Calculated properties

According to r²SCAN+rVV10, RbH2SI (Pmma) has an electric field gradient V_zz at I of -3.19 ×10²¹ V/m², a quadrupole asymmetry parameter for iodine of 0.85, an I quadrupolar coupling constant C_Q (absolute value) of 53.1 MHz and a highest nuclear quadrupole resonance frequency of iodine of 14.4 MHz.
At the r²SCAN+rVV10 level, amorphous BLaSiOxNy (B:La:Si = 56:37:7, O:N = 70:30) (remark: a learned potential made the glass) shows a v_L of 4.96 km/s and a shear wave velocity of 2.41 km/s.